First-principles data

bytízite (Cu₃SbSe₃)
functional: r2SCAN meta-GGA
vibrational entropy at 50 K: 52.5 J/(mol K)
vibrational entropy at 100 K: 126.0 J/(mol K)
vibrational entropy at 200 K: 229.6 J/(mol K)
vibrational entropy at 298 K: 295.4 J/(mol K)
vibrational entropy at 600 K: 415.1 J/(mol K)
vibrational entropy at 1000 K: 504.0 J/(mol K)
experiment: standard entropy 311 J/(mol K) (298 K, EMF)

K3Y2ScS6 (C2/m)
functional: r²SCAN+rVV10
vibrational entropy at 50 K: 28 J/(mol K)
vibrational entropy at 100 K: 108 J/(mol K)
vibrational entropy at 200 K: 259 J/(mol K)
vibrational entropy at 298 K: 366 J/(mol K)
vibrational entropy at 600 K: 566 J/(mol K)
vibrational entropy at 1000 K: 718 J/(mol K)